{"formula": "NiPdCoMn", "sg": "Pmm2", "xc": "GGA-PBEsol", "remark": "another spin order may be lower", "net magnetic moment [μB per formula unit]": 6.19}
{"formula": "Zn2Ag4Zr3", "sg": "Cccm", "xc": "r2SCAN+rVV10", "net magnetic moment [μB per formula unit]": 0.00}
{"formula": "L12 MnNi3", "sg": "Pm-3m", "xc": "WC", "net magnetic moment [μB per formula unit]": 4.56}
{"formula": "AlGaIr2Mn2Ta2", "sg": "P-4m2", "xc": "r²SCAN", "net magnetic moment [μB per formula unit]": 0.00}
{"formula": "Sn3Fe2Cr3", "sg": "P63/mmc", "xc": "GGA-PBE", "net magnetic moment [μB per formula unit]": 0.00}
{"formula": "CrVP2Se8", "sg": "C2", "xc": "LDA", "remark": "another spin order may be lower", "net magnetic moment [μB per formula unit]": 4.69}
{"formula": "BNH2", "sg": "Cmc21", "xc": "r2SCAN+D4", "net magnetic moment [μB per formula unit]": 0.00}
{"formula": "V4MgO9", "sg": "P4/n", "xc": "r2SCAN+U", "net magnetic moment [μB per formula unit]": 0.00}
{"formula": "NiKSbBr2Cl4", "sg": "C2", "xc": "GGA-PBEsol", "remark": "another spin order may be lower", "net magnetic moment [μB per formula unit]": 2.00}
{"formula": "In2VF6", "sg": "C2/m", "xc": "PBEsol+U", "remark": "another spin order may be lower", "net magnetic moment [μB per formula unit]": 1.00}
{"formula": "NaSbS2", "sg": "R-3m", "xc": "GGA-PBEsol", "net magnetic moment [μB per formula unit]": 0.00}
{"formula": "Sn2Cu2Dy", "sg": "I4/mmm", "xc": "BEEF-vdW", "remark": "another spin order may be lower", "net magnetic moment [μB per formula unit]": 4.5}
{"formula": "wolframite-type MoMnO4", "xc": "r²SCAN", "net magnetic moment [μB per formula unit]": 0.00}
{"formula": "CuPd2Li3H9", "sg": "R-3m", "xc": "r²SCAN", "net magnetic moment [μB per formula unit]": 0.00}
{"formula": "VLiN2", "sg": "I-42d", "xc": "r²SCAN", "net magnetic moment [μB per formula unit]": 0.00}
{"formula": "InPt2Li", "sg": "P4/mmm", "xc": "GGA-PBEsol", "net magnetic moment [μB per formula unit]": 0.00}